Pt1 S3 Y4 in Cmmm | r²SCAN | colour CIELAB (L*): 63 | colour CIELAB (a*): 2 | colour CIELAB (b*): 7 | colour CIELAB (C*): 8
Al2 As2 Sr1 in R-3m | r2SCAN+rVV10 shifted to the HSE06 gap | refractive index at long wavelengths: 3.13 | electronic permittivity: 9.77 | refractive index at 589 nm: 3.84 | birefringence at long wavelengths: 0.099 | birefringence at 589 nm: 0.540 | onset of direct absorption at 1 per μm: 1.68 eV
Al1 Pd1 Zr1 in Pnma | r²SCAN | states at the Fermi level: 0.65 per eV per atom
Nb3VC2P2 in P3m1 | r²SCAN | resistivity times mean free path along worst axis: 14.4 ×10⁻¹⁶ Ω m²